Q: What does r2SCAN meta-GGA give for copper(II) metavanadate (P-1)?
A: The highest mode slope is -11.6 cm-1/GPa, the highest mode Gruneisen parameter is -0.17 and the bulk modulus is 14 GPa.

Task: estimate the r2SCAN meta-GGA result for rhodium triphosphide (Im-3).
Answer: highest mode slope 3.6 cm-1/GPa, highest mode Gruneisen parameter 1.23, least Gruneisen parameter of modes from 50 cm-1 -0.06 and bulk modulus 162 GPa

Q: What does r2SCAN+U give for InO4W (Cmmm)?
A: The highest mode slope is 5.4 cm-1/GPa, the highest mode Gruneisen parameter is 1.36, the least Gruneisen parameter of modes from 50 cm-1 is -5.8 and the bulk modulus is 209 GPa.

Q: What does r2SCAN meta-GGA give for NaZn13-type BaCu13?
A: The highest mode slope is 4.1 cm-1/GPa, the highest mode Gruneisen parameter is 1.79, the least Gruneisen parameter of modes from 50 cm-1 is 0.9 and the bulk modulus is 111 GPa.

Q: What does r2SCAN+rVV10 give for CdMgP4Sn2 (I-4)?
A: The highest mode slope is 8.7 cm-1/GPa, the highest mode Gruneisen parameter is 1.55, the least Gruneisen parameter of modes from 50 cm-1 is -1.6 and the bulk modulus is 66 GPa.

Q: What does r2SCAN meta-GGA give for BaO10Sc2Si3 (P2_1/m)?
A: The highest mode slope is 3.5 cm-1/GPa, the highest mode Gruneisen parameter is 0.37, the least Gruneisen parameter of modes from 50 cm-1 is -1.4 and the bulk modulus is 115 GPa.

Task: estimate the r2SCAN meta-GGA result for BOYS (R-3).
Answer: highest mode slope 7.0 cm-1/GPa, highest mode Gruneisen parameter 0.32 and bulk modulus 61 GPa